Si1 Y3 Zn3 in Imm2 / r²SCAN / B0 72 GPa
Ca2TiTaO6 in P21/m / r2SCAN+U and HSE06 / highest polar LO phonon frequency 785 cm⁻¹
Ga4 Ir3 Sr1 in P4/mmm / r²SCAN / shortest Ir–Ir bond length 2.48 Å / NN Ir–Ga separation 2.55 Å / NN Sr–Ir separation 3.25 Å
Ir1 Sc3 in Pnma / r²SCAN / average QTAIM charge of Sc 1.13 e / average QTAIM charge of Ir -3.39 e
K1 O8 S2 V1 in R-3, neutral oxygen vacancy defect (Va_O) (4-fold site), calculated in a cell of 36 atoms / r²SCAN / calculated widest band gap in the vicinity of the Fermi level 1.275 eV / calculated gap between the highest occupied and lowest unoccupied levels 1.003 eV
tetragonal AgGaSe2(110) grown on tetragonal MgGeP2(110) / HSE (remark: not checked against measurements) / VBM of AgGaSe2 relative to MgGeP2 0.06 eV / CBM of AgGaSe2 relative to MgGeP2 -0.62 eV
Pd1 Ta2 in I4/mcm, same cell size and shape as Ta2Ni / GGA-PBEsol / D(E) averaged from about 0.2 eV below to about 0.2 eV above EF 0.910 states/eV per atom
monophosphate tungsten bronze W5O11(PO4)2 in P21/c / r2SCAN+U / density 5.95 g/cm^3
CsYPuI6 in P312 / r2SCAN+rVV10 / mh (∥ ab) 36 mₑ
orthorhombic Pd2B(101)/orthorhombic BiGaO3(001) junction / r2SCAN+rVV10 (remark: this method failed a lab check: work of separation) / ideal work of separation 1.77 J/m^2
TiSi2/BAs(001) Schottky contact / r²SCAN / areal energy density of the interface 1.25 J/m^2
Pt2 Rh2 Ru1 in Immm / r²SCAN / V/N 14.3 A^3/atom
RbSbO(OH)4 in P-1, 121Sb Mössbauer spectrum / r²SCAN / δ(Sb) relative to InSb 8.15 mm/s / nuclear quadrupole coupling constant of antimony -2.35 mm/s / Vzz at the Sb nucleus 5.36 ×10²¹ V/m² / EFG asymmetry parameter η at the Sb site 0.84
Sb1 Te1 in Fm-3m / GGA-PBEsol / V/N 30.1 A^3/atom
Fe1 Ir1 Rh1 Zn1 in F-43m / r²SCAN / interband ε2 at 0.5 eV 19 / interband ε2 at 0.75 eV 11 / interband ε2 at 1 eV 10 / interband ε2 at 1.25 eV 17 / interband ε2 at 1.5 eV 32 / interband ε2 at 2 eV 35
La1 O12 Ti4 Zn3 in Im-3 / r²SCAN / mean-field ordering temperature 107 K / paramagnetic Curie–Weiss temperature 107 K
Mg17 Y2 in R-3m / r²SCAN / density 2.16 g/cm^3 / formation energy with respect to competing phases 14 meV per atom / cohesive energy 1.99 eV atom⁻¹ / DOS at EF 0.39 per eV per atom
FeTi5(PO4)6 in P1 / r2SCAN+U / B0 131 GPa
(001) Ba10 Cu5 O17 surface in P-1, outermost layer a half-occupied layer of Cu, subsurface O and BaO / r²SCAN / magnetic moment within the atomic spheres of the uppermost Cu atoms 0.34 μ_B
Cd3PCl3 in Pm, on the lattice of Cd3AsCl3 / GGA-PBEsol / ΘD (elastic) 160.0 K
La1 Sc2 Y1 in Fm-3m / r²SCAN / ħω_p 3.71 eV / square root of the mean-square Fermi velocity 3.69 ×10⁵ m/s / ρ0λ product 13.5 ×10⁻¹⁶ Ω m²
Ca2 Pd1 Pt8 Sr1 in R-3m / r²SCAN / partial DOS of Sr 4d states at EF per eV and Sr atom 0.17 / partial DOS of Ca 3d states at EF per eV and Ca atom 0.093 / partial DOS of Pd 4d states at EF per eV and Pd atom 0.40 / partial DOS of Pt 5d states at EF per eV and Pt atom 0.66
Ba2 Cu2 Nd2 O11 Ti2 in P4/mmm / r²SCAN (remark: 4f levels left out) / distance to the convex hull 0.0 meV per atom / density 6.61 g/cm^3 / total mag. moment w/o 4f contribution 0.00 μB per formula unit
NaLiV2Mo2O12 in R3 / r2SCAN+rVV10 / ΔHf -2.30 eV atom⁻¹